Calculated properties

a test of r²SCAN+U's magnetic order (no splitting calculated) run on Cd2MnO4 (Pbam) (remark: not an altermagnet, but too close in energy to one to be ranked) finished: mean altermagnetic splitting in HSE06 = 0.000 eV
HSE run on Si2(CN2)N2 (Aea2), gallium at the carbon position finished: transition level above valence band (0/-1) = 1.63 eV, transition level below conduction band (0/-1) = 4.16 eV
r²SCAN run on CsCu3MnSe4 (P21/m) finished: magnetisation = 0.16 T, spin polarisation at Fermi level = 95 %
r²SCAN+rVV10 run on Ge4SbTe5 (Immm) (remark: elastically unstable) finished: elastic constant (C11) = 84.1 GPa, elastic constant (C12) = 5.3 GPa, elastic constant (C13) = 66.7 GPa, elastic constant (C22) = 139 GPa, elastic constant (C23) = 23.4 GPa, elastic constant (C33) = 71.9 GPa
r²SCAN+rVV10 run on Mg2SiSe4 (I-4), (100) surface finished: surface energy = 0.62 J/m²
r²SCAN run on Li2UZr2S6 (C2/m) finished: formation energy = -1.76 eV per atom
r²SCAN run on Mg2NiAuN (P4/mmm) finished: daylight through a 10 nm film = 24 %, width of hyperbolic range = 0.00 eV, mean interband ε2 from 800 to 2500 nm = 37
r²SCAN with spin–orbit coupling run on KYHP3O10 (P-1), mobile holes (h⁺) (remark: The holes are so heavy that they may hop rather than move in bands, which the calculation assumes) finished: highest power factor over relaxation time (300 K) = 4.6 ×10¹⁰ W/(m K² s), highest power factor over relaxation time (600 K) = 4.7 ×10¹⁰ W/(m K² s), highest power factor over relaxation time (900 K) = 4.4 ×10¹⁰ W/(m K² s)
r²SCAN run on Sc2Mg2PtAuZn2 (P-4m2) finished: quadrupole coupling size (Mg) = 0.844 MHz, highest NQR line (Mg) = 0.228 MHz
r²SCAN run on Co6NiRh (Amm2) finished: mean Bader charge (Co) = 0.11 e, mean Bader charge (Ni) = -0.13 e, mean Bader charge (Rh) = -0.53 e
r²SCAN+U+rVV10 and HSE06 run on NH4Co(HCO2)Cl2 (C2/c) finished: electronic permittivity = 2.72, ionic permittivity = 2.93, refractive index = 1.65, birefringence = 0.160, reflectance below the gap = 0.060, electronic polarisability = 12.1 Å³ per formula unit
r²SCAN run on TiPdPt2 (P4/mmm) finished: colour CIELAB (L*) = 84, colour CIELAB (a*) = -1, colour CIELAB (b*) = -2, colour CIELAB (C*) = 2